{"compound": "Au2MgSiS3Se", "space_group": "Cm", "method": "hybrid DFT (HSE06)", "cell volume V [Å³]": 358.4, "number of formula units Z": 2}
{"compound": "Hf3 N4 Nb1", "space_group": "Pm-3m", "method": "DFT (r2SCAN)", "cell volume V [Å³]": 91.12, "number of formula units Z": 1}
{"compound": "Br6 Cs1 Hg1 In1", "space_group": "P312", "method": "DFT (r2SCAN)", "cell volume [Å³]": 361.8, "number of atoms in the cell": 9}
{"compound": "ordered Ba₀.₅Sr₀.₅TiO₃", "space_group": "P4/mmm", "method": "MACE-MPA-0 (machine-learned potential)", "unit cell volume (10 atoms) [Å³]": 126.9}